Calculated properties

HSE06 run on Cu9Cd3GeSb3S13 in R3 finished: net magnetic moment = 0.00 μB per formula unit
HSEsol run on CsAu3S2 in R-3m finished: magnetic moment per formula unit = 0.00 μB
r²SCAN+U run on MnTi6SnO16 in Cmm2 finished: net magnetic moment = 0.00 μB per formula unit
optB86b-vdW run on LaTe2S in Cmcm finished: total spin moment = 0.00 μB per formula unit
r²SCAN+rVV10 run on BiRhRuO6 in Cc finished: net magnetic moment = 0.00 μB/formula unit
r²SCAN run on RaSiN2 in Cmce finished: net moment = 0.00 μB/formula unit
LDA run on PrAlGe in I41md (remark: other calculations of this phase find no net moment) finished: net moment per formula unit = 2.24 μB
r²SCAN+rVV10 run on Li2HgSiTe4 in I-4 finished: total magnetic moment = 0.00 μB per formula unit
r²SCAN+U+rVV10 run on Ni2VRe2SbO14 in P3 (remark: the magnetic order is undecided) finished: magnetic moment = 0.00 μB per formula unit
r²SCAN run on CaLu2O4 in Cmcm finished: magnetic moment = 0.00 μB per formula unit
WC run on VNbO4 in I41md finished: net magnetic moment = 2.00 μB/formula unit
r²SCAN run on La2InSi2 in Pbam finished: total magnetic moment per formula unit = 0.00 μB
r²SCAN+rVV10 run on Ba2Sn in Pnma finished: magnetic moment = 0.00 μB/formula unit
BLYP run on TaRhCoZn in F-43m finished: magnetic moment per formula unit = 0.15 μB
r²SCAN run on BaCuScTeS2 in Cmcm finished: total magnetic moment = 0.00 μB per formula unit
PBEsol run on W2AlSi3 in P4mm finished: magnetic moment = 0.00 μB per formula unit
WC run on Ba2ScRuO6 in Fm-3m (remark: not the ground state) finished: net moment = 2.62 μB/formula unit
r²SCAN+rVV10 run on NpBr2Cl2 in Cmmm finished: total magnetic moment = 0.00 μB per formula unit
r²SCAN run on ZrV2Ni4As4 in Pm finished: net magnetic moment = 0.00 μB/formula unit
PBE run on CsSbO2 in C2/c finished: magnetic moment = 0.00 μB/formula unit
r²SCAN+rVV10 run on Pb2CuTeO6 in I4/m finished: magnetic moment per formula unit = 0.00 μB
r²SCAN+U run on Li11Mn2Rh7O20 in P-1 (remark: the magnetic order is undecided) finished: total magnetic moment per formula unit = 0.00 μB
rVV10 run on Yb2CdS4 in Fd-3m (remark: in its own antiferromagnetic order) finished: net magnetic moment = 0.00 μB per formula unit
r²SCAN run on Li2YTl in Fm-3m finished: magnetic moment per formula unit = 0.00 μB